Calculations on NiPt2O6 in P-31m with r2SCAN+U yield a formation energy per atom of -0.68 eV atom⁻¹.
Calculations on the point defect Co_{Zn} in ZnHgTe2 in P-4m2, No. 115 with r2SCAN+rVV10 with HSE06 band edges yield a (0/1-) defect level above the top of the valence band of 0.96 eV and a (0/1-) defect level below the bottom of the conduction band of 0.01 eV.
Calculations on Hf3MgN4(210) in Pm-3m, No. 221 (terminated by Hf2N2 over MgHfN2 and, on the other side, terminated by MgHfN2 over Hf2N2) with r²SCAN yield a mean surface excess energy per unit area of 2.41 J m⁻² and a mean direction-averaged surface stress (tensile positive) of 2.1 N/m.
With r2SCAN+D3(BJ)-ATM, we obtain for VMoC2(10-10) in P-3m1, No. 164 (d_slab = 5.0 Å) a mean density of states in a window of roughly ±0.2 eV centred on EF of 0.456 states/eV per atom.